Q: What does r²SCAN give for HfTiSn2C4 (P3m1)?
A: The volume of the conventional unit cell is 122.7 Å³ and the number of formula units Z is 1.

Task: estimate the r²SCAN result for La₃Th₄Ga₃ (Im3̄m, No. 229).
Answer: volume of the conventional unit cell 1227 Å³ and number of atoms in the cell 40

Q: What does r²SCAN give for CaZr₄Pd₅ (P4/mmm, No. 123)?
A: The volume of the conventional unit cell (Z = 1) is 195.1 Å³.

Task: estimate the r²SCAN result for Y₂Cu₂O₅ (C2/m, No. 12).
Answer: volume of the conventional unit cell (18 atoms) 218.3 Å³

Task: estimate the PET-OMat-S (machine-learned potential) result for NbFe2Ni8 (C2/m).
Answer: volume of the conventional unit cell (22 atoms) 254.7 Å³

Task: estimate the rSCAN result for Cs₂NaCoC₆N₆ (Fm3̄m, No. 225).
Answer: volume of the conventional unit cell (64 atoms) 1273 Å³ and volume per atom 19.89 Å³

Task: estimate the PBEsol result for NbIr (P4/mmm).
Answer: volume of the conventional unit cell 31.02 Å³ and number of atoms in the cell 2

Q: What does r²SCAN give for Ti₄Co₂AgIn₄ (P2/m, No. 10)?
A: The volume of the conventional unit cell (Z = 1) is 193.3 Å³.